Computed values

HSE run on K2MoBr5Cl [C2] finished: size of the largest magnetic moment inside any molybdenum atomic sphere = 1.39 Bohr magnetons
r2SCAN+rVV10 run on C13H9FN2O4 [P21] finished: electron density-of-states effective mass = 7.2 m₀, conduction band effective density of states Nc at room temperature = 4.9e+20 cm⁻³, gap to the next-higher conduction band = 0.03 eV, effective hole mass = 25 m₀, hole density-of-states effective mass = 12 m₀, effective DOS Nv (T = 300 K) = 1e+21 cm⁻³
r²SCAN run on CuAl3As2Se2 [P-4m2] finished: percent change in lattice parameter a per 1% change in volume = 0.32, percent change in lattice parameter c per 1% change in volume = 0.35
r²SCAN run on Ba2CuF6 [Cmce] finished: rate of change of the band gap with pressure = -73.3 meV/GPa, calculated hydrostatic deformation potential of the gap (dE_g/dlnV) = 4.43 eV, calculated rate of change of the minimum vertical gap with the natural logarithm of volume = 4.41 eV, log-log slope of magnetic moment versus volume = 0.09, bulk modulus = 60.5 GPa